First-principles data

Formula & Symmetry & System & Method & d$_{max}$ from Zn to its first coordination shell [Å] & Lattice strain Δd/d$_{0}$ of the (010) planes [%] \\
\hline
Mg$_{2}$Zn$_{3}$O$_{5}$ & Imm2 & biaxially strained by -1% in the (010) plane & DFT (PBEsol) & 1.977 & 0.953 \\